r²SCAN+rVV10 run on ilmenite-type CuVO₃ [R3̄] finished: unit cell volume (hexagonal axes, 30 atoms) = 292.5 Å³
DFT-PBEsol run on monoclinic ZrSi₃O₈ [C2] finished: cell volume V = 427.4 Å³, number of formula units Z = 2, volume per atom = 17.81 Å³